Calculated properties

calcia (CaO) (space group P63/mmc, no. 194) | PET-OMat-S (machine-learned potential) | cell volume: 56.42 Å³ | number of atoms in the cell: 4
SnGe3O6 (space group R3, no. 146) | rVV10 | unit cell volume (hexagonal axes): 441.8 Å³ | number of formula units Z: 3 | volume per atom: 14.72 Å³
In2AlSb3 (space group Imm2) | r²SCAN | unit cell volume (12 atoms): 397.9 Å³
NaCuMnS2 (space group P3m1, no. 156) | PBE | cell volume V (Z = 1): 91.70 Å³
ScAgSn (space group P-62m) | r²SCAN | unit cell volume: 191.8 Å³ | number of formula units Z: 3 | volume per atom: 21.31 Å³
BaGa2Te4 (space group Cccm) | r²SCAN | unit-cell volume (Z = 4): 1009 Å³ | volume per atom: 36.05 Å³
BeCo2O3 (space group Imm2) | SevenNet-l3i5 (machine-learned potential) | unit-cell volume: 126.4 Å³ | number of formula units Z: 2
Sr2Pt2Ag (space group Immm, no. 71) | r²SCAN | conventional cell volume (10 atoms): 240.1 Å³
Ru4SiGe3 (space group R3, no. 146) | PBE | cell volume (hexagonal axes): 343.2 Å³ | number of formula units Z: 3 | volume per atom: 14.30 Å³
FeCoPtNi (space group Cm) | PBEsol | unit cell volume (Z = 4): 191.0 Å³ | volume per atom: 11.93 Å³
PbYCuSe2S (space group Cmcm, no. 63) | r²SCAN | cell volume (Z = 4): 555.1 Å³ | volume per atom: 23.13 Å³
C18H10N2O (space group P-1, no. 2) | r2SCAN+rVV10 | volume of the conventional unit cell (Z = 2): 621.2 Å³